First-principles data

| Compound | Space group | System | Theory | Result |
|---|---|---|---|---|
| Al3 O6 V1 | C2 | - | r²SCAN+U | maximum local magnetic moment 1.49 μ_B; magnetization 0.00 T; lowest energy among non-FM spin configurations, referenced to FM -41 meV per magnetic atom |
| H-lanthanum orthoborate | P21/m | temperature: 300 | Boltzmann equation in PET-MAD, on a structure that the potential relaxed and DFT didn't | mean phonon thermal conductivity κ_ph at 300 K from the Peierls-Boltzmann equation with a learned interatomic potential 1.88 W m-1 K-1; lattice thermal conductivity along the most conductive direction at 300 K from the Boltzmann transport equation with a machine-learned potential 2.49 W m-1 K-1; lattice contribution to the thermal conductivity at 300 K, minimized over direction (Boltzmann equation, ML interatomic potential) 1.29 W m-1 K-1; ratio of maximum to minimum directional lattice thermal conductivity at 300 K from the Boltzmann transport equation with a machine learning interatomic potential 1.92; Tr(κ_L)/3 of the isotope-pure crystal at 300 K from the phonon Boltzmann equation with an ML interatomic potential 1.90 W m-1 K-1; mean frequency-normalised phonon linewidth at 300 K from MLIP-based Boltzmann transport 7.6 % |